First-principles data

## Ti2S (P63/mmc)
DFT-PBEsol results
lowest optical phonon at the zone centre (negative if imaginary): 111.0 cm⁻¹

## mercury selenide (HgSe) (P3221), -0.75% uniaxial strain along [1-100]
DFT-HSE06 results
lowest optical phonon at the zone centre (negative if imaginary): 28.67 cm⁻¹

## Mg3Co2Cu (Cmmm)
PET-OMat-S (machine-learned potential) results
lowest optical phonon at the zone centre (negative if imaginary): 69.70 cm⁻¹

## Zr2PtS3Se3 (P3m1)
SevenNet-l3i5+D3(BJ) (machine-learned potential) results
lowest optical phonon at the zone centre (negative if imaginary): 29.15 cm⁻¹

## HgZnSn2Sb4 (I-4)
DFT-r2SCAN results
lowest optical phonon at the zone centre (negative if imaginary): 33.26 cm⁻¹

## calcium indium phosphide (CaInP) (P3m1)
BLYP+D3 results
lowest optical phonon at the zone centre (negative if imaginary): 121.3 cm⁻¹

## Rb5CuO2Te (P4/mmm)
DFT-r2SCAN results
lowest optical phonon at the zone centre (negative if imaginary): 46.00 cm⁻¹

## magnesium cadmium telluride (MgCd3Te4) (P-4m2)
DFT-HSE06 results
lowest optical phonon at the zone centre (negative if imaginary): 34.62 cm⁻¹

## In2Ga2AsSb3 (Pmm2), -2% biaxial strain in the (100) plane
DFT-r2SCAN results
lowest optical phonon at the zone centre (negative if imaginary): 39.50 cm⁻¹

## rubidium cadmium zinc phosphide (Rb2CdZnP2) (P-6m2)
BEEF-vdW results
lowest optical phonon at the zone centre (negative if imaginary): 38.94 cm⁻¹

## ScSnSbTe4 (R3m), +2% uniaxial strain along [0001]
rVV10 results
lowest optical phonon at the zone centre (negative if imaginary): 29.64 cm⁻¹

## In3BN3P (P3m1), +2% biaxial strain in the (11-20) plane, other dimensions held
N12 results
lowest optical phonon at the zone centre (negative if imaginary): 62.52 cm⁻¹

## LiAsF6 (Fm-3m), on the lattice of LiPF6
DFT-r2SCAN results
lowest optical phonon at the zone centre (negative if imaginary): -102.8 cm⁻¹

## epsilon-InSe (P-6m2), +0.5% uniaxial strain along [11-20]
DFT (LDA) results
lowest optical phonon at the zone centre (negative if imaginary): 18.05 cm⁻¹

## cadmium silver titanium sulfide (CdAg2TiS4) (I-4)
r²SCAN+D3(BJ)-ATM results
lowest optical phonon at the zone centre (negative if imaginary): 28.49 cm⁻¹
mean electronic relative permittivity: 7.274
long-wavelength refractive index (mean over directions): 2.697

## Cd5HgSe4Te2 (P3m1), +4.5% uniaxial strain along [11-20]
GAM results
lowest optical phonon at the zone centre (negative if imaginary): 16.37 cm⁻¹